Calculated properties

r2SCAN+rVV10 gives C11H15N3O7 [P-1] a distance to the next valence band of 0.01 eV.

DFT-r2SCAN gives ZnCaBaS3 [Cmcm] a distance to the next valence band of 0.00 eV.